Simulation summary

[r2SCAN+rVV10] Te4O9 [R-3]: one-dimensional rms displacement of Te atoms at 0 K = 0.033 angstrom, one-dimensional rms displacement of O atoms at 0 K = 0.059 angstrom
[r2SCAN+rVV10 with HSE06 band edges] rhombohedral LaAlO3(10-14) on a cubic GaN(110) substrate: band offset VBM(LaAlO3) − VBM(GaN) = -1.81 eV, band offset CBM(LaAlO3) − CBM(GaN) = 0.43 eV
[r2SCAN+rVV10] tetragonal Ba2Sc2Sb2S [#139]: mean Bader basin volume V_Bader of Ba = 31.8 Å³, mean Bader basin volume V_Bader of Sc = 12.5 Å³, mean Bader basin volume V_Bader of Sb = 49.2 Å³, mean Bader basin volume V_Bader of S = 24.6 Å³
[r2SCAN] tetragonal TaNi8 [#139]: net spin moment = 0.28 μ_B/atom
[LDA] orthorhombic ZrTiVN4 [#36] (remark: doubtful: it includes the strain energy of another functional's geometry): ΔEf = -1.69 eV per atom
[r2SCAN] rhombohedral Rb2Sn2O3 [#166]: calculated density = 4.64 g/cm^3, energy above the convex hull of competing phases = -62 meV atom⁻¹, cohesive energy = 3.93 eV per atom
[r2SCAN+rVV10] monoclinic PdSnSe3 [#12]: calculated density = 5.80 g/cm^3, energy above the convex hull of competing phases = 46 meV atom⁻¹, cohesive energy = 3.58 eV per atom
[r2SCAN+rVV10] defect chalcopyrite HgAl2Te4: rms displacement of Hg along c at 298 K = 0.155 angstrom, rms displacement of Hg perpendicular to c at 298 K = 0.147 angstrom, rms displacement of Al along c at 298 K = 0.113 angstrom, rms displacement of Al perpendicular to c at 298 K = 0.119 angstrom, rms displacement of Te along c at 298 K = 0.116 angstrom, rms displacement of Te perpendicular to c at 298 K = 0.117 angstrom
[r2SCAN] L12 ScAl3 [#221], dilute limit of Ir doping (remark: it replaces Al; with a chemical potential of -0.33 eV for the replaced atom): enthalpy of solution from the pure element = -1.72 eV
[HSE06+D3] cubic Kr [#225]: volume = 54.6 Å³ per atom
[r2SCAN] orthorhombic Y3MgN [#47] (remark: metallic, and in good metals electrons carry most of the heat): Wiedemann–Franz estimate of the electron thermal conductivity in PBEsol at 300 K = 19 W/m·K, ratio of bulk modulus to shear modulus = 1.58, longitudinal sound velocity = 5.13 km/s, sound velocity vT (shear mode) = 3.01 km/s, Debye-averaged speed of sound = 3.33 km/s, characteristic Debye temperature Θ = 346 K, κ_min = 0.75 W/m·K
[r2SCAN] orthorhombic Sr2BeZrS5 [#36]: electronic band gap at the r2SCAN level without SOC = 1.21 eV
[r2SCAN] tetragonal LaMnRuSi2 [#119]: ε1 at 633 nm = 1.7, imaginary permittivity ε″ at 633 nm = 20
[HSE06+D3(BJ)] Pt2Se3Te, neutral Pt vacancy (next to 4 Se and 2 Te) in a sheet, 24-atom cell, from the pure elements (remark: doubtful: it includes the strain energy of another functional's geometry): formation energy = 2.82 eV
[r2SCAN] monoclinic LiSm2OsO6 [#14], at 300 K: a-axis κph within one 100 nm crystallite = 2.6 W/m·K, lattice contribution to the thermal conductivity along b within one grain of size 100 nm = 2.4 W/m·K, κL along c in a single 100 nm grain = 2.6 W/m·K
[r2SCAN] monoclinic Fe2Se3S [#6]: average LO phonon energy = 42 meV
[r2SCAN+rVV10] monoclinic C15H11F3N2O2Pd [#9]: ΔEf = -0.30 eV per atom
[HSE06] Mg3ZrTi2N6 [C2/m], N vacancy, site 8j at 0.25 0.17 0.27 (remark: further charges may be stable; By its imaginary polar vibration the perfect crystal would distort at 0 K, and these numbers are for the undistorted form): (+3/+2) thermodynamic transition level above the valence band edge = 1.00 eV, (+3/+2) thermodynamic transition level below the conduction band edge = 0.51 eV, (+2/+1) thermodynamic transition level above the valence band edge = 1.43 eV, (+2/+1) thermodynamic transition level below the conduction band edge = 0.08 eV, (+1/0) thermodynamic transition level above the valence band edge = 1.51 eV, (+1/0) thermodynamic transition level below the conduction band edge = 0.00 eV
[r2SCAN+SOC] ZnV2O6 [P-1], holes: Seebeck coefficient α for a doping density of 1e+18/cm³ at 600 K = 785 μV K⁻¹, Seebeck coefficient α for a doping density of 1e+19/cm³ at 600 K = 587 μV K⁻¹, Seebeck coefficient α for a doping density of 1e+20/cm³ at 600 K = 389 μV K⁻¹, Seebeck coefficient α for a doping density of 1e+21/cm³ at 600 K = 194 μV K⁻¹
[r2SCAN+U] Ca2CrTaO6 [I4/m]: volume = 11.6 Å³ per atom
[r2SCAN] tetragonal HfZrGe2Sb2 [#99]: D(EF) with spin-orbit interaction = 0.33 per eV per atom
[r2SCAN] double perovskite Ba2YOsO6: Curie–Weiss temperature = -379 K; vs measured: Curie-Weiss temperature = -700 K (double perovskite)
[r2SCAN+rVV10 shifted to the HSE06 gap] triclinic C32H34N4O2 [#2]: refractive index (589 nm, 46° from c) = 1.52, refractive index at 589 nm for light polarized at 20° to b = 1.73, RI at 589 nm (vibration direction 40° from a) = 3.03
[r2SCAN] tetragonal Hf3CoNi2 [#123]: interband part of Im ε(ω) at a photon energy of 0.5 eV = 79, interband part of Im ε(ω) at a photon energy of 0.75 eV = 51, interband part of Im ε(ω) at a photon energy of 1 eV = 27, interband part of Im ε(ω) at a photon energy of 1.25 eV = 13, interband part of Im ε(ω) at a photon energy of 1.5 eV = 10, interband part of Im ε(ω) at a photon energy of 2 eV = 13
[r2SCAN] ZrRhGa [P-62m]: interband part of Im ε(ω) at a photon energy of 3 eV = 18, interband part of Im ε(ω) at a photon energy of 5 eV = 12
[r2SCAN+rVV10] rhombohedral CaMgP2Se6 [#146], atomically thin sheet, 4 layers: CBM effective mass = 0.46 mₑ
[r2SCAN] orthorhombic AgSeH [#40]: ΔEf = -0.06 eV per atom
[r2SCAN] hexagonal Sr6GaN5 [#193], at 300 K: median mean free path (MFP) of heat-conducting phonons = 23 nm, median group velocity of heat-carrying phonons = 2.6 km/s, median relaxation time of heat-carrying phonons = 7.9 ps
[r2SCAN] Hf5CuSb3 [P63/mcm]: CIE 1976 lightness = 77, a* value = -3, color parameter b* = 5, chroma C* = 6
[r2SCAN] tetragonal LaRhAl3 [#107]: shortest Rh–Al bond length = 2.46 angstrom, shortest La–Al bond length = 3.21 angstrom
[PBEsol] orthorhombic ZnPd2Al4 [#65]: lowest optical phonon frequency at Γ (imaginary shown as negative) = 92.02 cm-1, λe-ph = 0.376, electron mean free path λ (300 K) = 13.63 nm
[r2SCAN+SOC] monoclinic Rb2Mg(SeO4)2·6H2O [#14]: spin splitting of the valence band = 0.00 meV, k-linear spin-splitting coefficient of the valence band = 0.00 eV Å, spin-orbit-induced spin splitting in the conduction band = 0.00 meV, conduction band spin splitting parameter αc = 0.00 eV Å